We ran r²SCAN on ZrMn₆AlIn₅ in P6̄m2 (remark: another spin order may be lower) and found that its total spin moment is 21.18 μB per formula unit.
We ran PBEsol+D3 on Cu₃CdZn₂O₆ in P3m1 (remark: doubtful) and found that its magnetic moment is 0.03 μB/formula unit.
When Cr2Fe3GaGe in Cmmm is calculated with r²SCAN, the magnetic moment is 2.77 μB/formula unit.
We ran LDA on Co₇Sn in Fm3̄m (remark: another spin order may be lower) and found that its total spin moment is 9.71 μB/formula unit.
We ran HSE06 on ZrTiInN in P6₃mc and found that its total magnetic moment per formula unit is 0.00 μB.
We ran r²SCAN on YCoGa in Pnma and found that its magnetic moment is 0.00 μB per formula unit.
We ran r²SCAN+rVV10 on YBiIn₂S₆ in Pmn2₁ and found that its magnetic moment is 0.00 μB/formula unit.
When MoW₂Co in Ama2 is calculated with HSE12s (remark: another spin order may be lower), the total magnetic moment is 2.99 μB/formula unit.
When CsNiFe₂Cl₈ in C2/m is calculated with r²SCAN+U+rVV10, the magnetic moment is 7.00 μB per formula unit.
We ran r²SCAN on FePd₂Au in P4/mmm and found that its magnetic moment is 0.00 μB per formula unit.
When B1 BeO is calculated with r²SCAN, the magnetic moment per formula unit is 0.00 μB.
We ran SCAN+rVV10 on Ni3Ga in Pm-3m and found that its total spin moment per formula unit is 0.98 μB.
We ran r²SCAN on SmFe4Al8 in P1 (remark: 4f moments left out; the magnetic order is undecided) and found that its total spin moment per formula unit is 0.00 μB.
We ran r²SCAN+rVV10 on RbLaCdS₃ in Cmcm and found that its net moment per formula unit is 0.00 μB.
When Co₂Te₃Se in C2/m is calculated with r²SCAN+rVV10, the total magnetic moment is 0.00 μB per formula unit.
When Zr₂AlSi₂ in Immm is calculated with r²SCAN, the net moment per formula unit is 0.00 μB.
When NbVIr₂ in P4/mmm is calculated with r²SCAN, the magnetic moment per formula unit is 0.00 μB.
We ran r²SCAN on BaBi₃O₄SeI in C2/m and found that its magnetic moment is 0.00 μB per formula unit.
When matlockite-type BaHCl is calculated with HSE06, the total spin moment is 0.00 μB per formula unit.
When Ni4PdPt in Amm2 is calculated with r²SCAN, the net magnetic moment is 4.00 μB per formula unit.
We ran r²SCAN+rVV10 on BiSbO4 in P21/c and found that its magnetic moment is 0.00 μB/formula unit.
We ran PBE on La4Eu3Rh4Te5 in R-3m and found that its net moment per formula unit is 20.92 μB.
We ran r²SCAN on BaBi7Ti6O24 in P1 and found that its magnetic moment is 1.00 μB per formula unit.
We ran BEEF-vdW on Nd₃Ni₁₃B₂ in P6/mmm (remark: 4f moments left out) and found that its net magnetic moment is 1.36 μB/formula unit.
We ran OFR2 on LiFeSn₂O₆ in R3 (remark: not the ground state) and found that its magnetic moment is 5.0 μB per formula unit.
When Cs₄AuCl₅ in Amm2 is calculated with r²SCAN+rVV10, the net moment per formula unit is 0.00 μB.
When Sn₂CoN₂ in I4/mmm is calculated with PBEsol (remark: doubtful; another spin order may be lower), the total spin moment per formula unit is 1.60 μB.
We ran PBE+U on SrMn₂Ta₂O₉ in Cmc2₁ (remark: another spin order may be lower) and found that its net magnetic moment is 7.99 μB/formula unit.
We ran r²SCAN on Y₂PdAg in Fm3̄m and found that its magnetic moment is 0.00 μB/formula unit.
When CoPd₂Ni in Cm is calculated with optB88-vdW (remark: another spin order may be lower), the magnetic moment is 3.17 μB/formula unit.
We ran r²SCAN on RbRuO₂ in Cmcm and found that its total spin moment is 0.00 μB/formula unit.
We ran r²SCAN on Mg₂VNi₃Bi₃ in Cc and found that its net magnetisation per formula unit is 0.00 μ_B.